First-principles data

Q: What does PET-OMat-S (machine-learned potential) give for ZnNi2Si2 (I4/mmm, tetragonal)?
A: The volume is 13.7 Å³/atom.

Q: What does r2SCAN with HSE06 band edges give for antisite Si on the P sublattice in BaSi7P10 (P1, triclinic) (site 1a at 0.92 0.64 0.17) (remark: further charges may be stable)?
A: The transition level above valence band (+1/-1) is 0.90 eV and the transition level below conduction band (+1/-1) is 0.48 eV.

Q: What does BEEF-vdW give for BaCaMg4Sb4 (Cmmm, orthorhombic)?
A: The volume is 30.3 Å³/atom.

Q: What does r2SCAN give for Pd8In2Sn (C2/m)?
A: The colour CIELAB (L*) is 80, the colour CIELAB (a*) is 1, the colour CIELAB (b*) is 5 and the colour CIELAB (C*) is 5.

Task: estimate the PET-OMat-S (machine-learned potential) result for In5P2As2Sb (I-4m2, tetragonal).
Answer: lowest optical phonon at the zone centre (negative if imaginary) 37.54 cm⁻¹, mean lattice thermal conductivity at 300 K 11.35 W/(m K), lattice thermal conductivity across the c axis at 300 K 13.00 W/(m K) and mean lattice thermal conductivity at 300 K with a single isotope of each element 11.38 W/(m K)

Q: What does r2SCAN give for GeO2 (Cc, monoclinic) (remark: signs depend on the cell's orientation)?
A: The Pockels coefficient (r51) is -0.42 pm/V, the Pockels coefficient (r13) is -0.15 pm/V, the Pockels coefficient (r33) is -0.11 pm/V and the Pockels coefficient (r62) is 0.09 pm/V.

Q: What does HSE06 give for BaSrAgBi (F-43m)?
A: The electronic permittivity is 30.3, the refractive index is 5.50, the birefringence is 0.000, the reflectance below the gap is 0.479 and the electronic polarisability is 29.5 Å³ per formula unit.

Task: estimate the r2SCAN result for ZrTiPt6 (P4/mmm, tetragonal).
Answer: nearest neighbours (Pt–Pt) 2.77 Å, nearest neighbours (Ti–Pt) 2.77 Å and nearest neighbours (Zr–Pt) 2.81 Å

Q: What does r2SCAN+rVV10 give for Fr4ZnP2 (R-3m, rhombohedral)?
A: The mean electron effective mass is 0.24 m_e.

Q: What does PBEsol give for HfSi2GeO8 (Cmm2, orthorhombic) (at 1.5 GPa)?
A: The lowest optical phonon at the zone centre (negative if imaginary) is 42.41 cm⁻¹, the mean electronic relative permittivity is 4.220 and the long-wavelength refractive index (mean over directions) is 2.054.

Task: estimate the r2SCAN result for BaPd6Au6 (Immm, orthorhombic).
Answer: formation energy -0.25 eV/atom

Task: estimate the r2SCAN result for HfGa2 (I41/amd, tetragonal).
Answer: plasma energy (a) 4.5 eV and plasma energy (c) 3.5 eV

Task: estimate the r2SCAN + SOC result for V2Zn (P21/m, monoclinic).
Answer: spin magnetisation 0.35 T

In experiments on KNiF3 (Pm-3m), the ordered moment is 1.9 μB (perovskite, for Ni, neutron diffraction).
Q: What does PBEsol give for perovskite KNiF3?
A: The largest spin moment on one atom is 1.538 μB.

Task: estimate the r2SCAN result for La2Mo3O12 (C2/c, monoclinic).
Answer: elastic constant (C44) 29.7 GPa, elastic constant (C55) 24.9 GPa, elastic constant (C66) 29.2 GPa, elastic constant (C15) 7.2 GPa, elastic constant (C25) 0.8 GPa and elastic constant (C35) -10.8 GPa

Task: estimate the r2SCAN result for BiSc7In8Se16 (C2/m, monoclinic).
Answer: net magnetic moment 0.00 μB/atom